Computed values

HSE06 predicts that MgSn2O5 [#63] has a unit cell volume (32 atoms) of 413.4 Å³.
r2SCAN predicts that SrFeAsO [#129] has a volume of the unit cell (Z = 2) of 165.5 Å³ and a volume per atom of 20.69 Å³.
HSE06 gives LaTiSbO6 [P312] a cell volume (Z = 1) of 121.9 Å³.
rev-vdW-DF2 gives Sc3N2 [#164] a unit cell volume of 69.90 Å³ and a number of formula units Z of 1.
SevenNet-l3i5 (machine-learned potential) predicts that NaAlPb [#129] has a volume of the unit cell of 162.4 Å³ and a number of formula units Z of 2.
revPBE+D3 gives RbClO3 [R3m] a volume of the conventional unit cell (hexagonal axes) of 282.1 Å³ and a number of formula units Z of 3.
r2SCANh predicts that α-ThSi2-type LaSi2 [I41/amd] has a unit cell volume (12 atoms) of 262.9 Å³.
rev-vdW-DF2 predicts that PbSe [#194] has a unit cell volume of 118.8 Å³ and a number of formula units Z of 2.
r2SCAN+U gives Cd3Ni2SnO7 [#166] a cell volume (hexagonal axes, Z = 3) of 641.2 Å³ and a volume per atom of 16.44 Å³.
TM gives Au4SiP [#166] a unit-cell volume (hexagonal axes) of 319.7 Å³ and a number of atoms in the cell of 18.
PBE gives BaSr2Ti3O9 [#123] a cell volume V of 188.1 Å³ and a number of formula units Z of 1.
PBEsol gives TaNbIr [#69] a volume of the conventional unit cell (Z = 8) of 410.2 Å³ and a volume per atom of 17.09 Å³.
r2SCAN predicts that BaMg2O3 [#71] has a cell volume V of 158.6 Å³, a number of atoms in the cell of 12 and a volume per atom of 13.22 Å³.
r2SCAN gives Hf2BN [#63] a volume of the conventional unit cell of 196.3 Å³, a number of atoms in the cell of 16 and a volume per atom of 12.27 Å³.
PBEsol gives Y6BS5 [#12] a cell volume V of 485.6 Å³, a number of atoms in the cell of 24 and a volume per atom of 20.23 Å³.
PBE predicts that HfTa2Nb2Ge5 [#160] has a unit cell volume (hexagonal axes) of 557.1 Å³, a number of formula units Z of 3 and a volume per atom of 18.57 Å³.
HSEsol gives AgCd26Se26At [F-43m] a unit-cell volume of 6106 Å³ and a number of atoms in the cell of 216.
r2SCAN gives LiSn [#10] a unit cell volume (Z = 3) of 123.4 Å³.
EAM (force field) gives MoAg7 [#139] (remark: not the ground state) a conventional cell volume (Z = 2) of 274.3 Å³ and a volume per atom of 17.14 Å³.
r2SCAN predicts that NiAl2Si [P-3m1] has a unit cell volume (Z = 1) of 60.40 Å³ and a volume per atom of 15.10 Å³.
PBEsol gives AgMnS2 [#194] a volume of the unit cell (8 atoms) of 133.6 Å³ and a volume per atom of 16.70 Å³.
MACE-MPA-0 (machine-learned potential) predicts that Sc4As3S [#65] has a unit-cell volume of 319.5 Å³ and a number of formula units Z of 2.
HSE06 gives monoclinic Ga2Se3 a unit cell volume (20 atoms) of 506.9 Å³ and a volume per atom of 25.35 Å³.
EAM (force field) gives CoPtPdNi [#6] a volume of the conventional unit cell of 102.9 Å³ and a number of atoms in the cell of 8.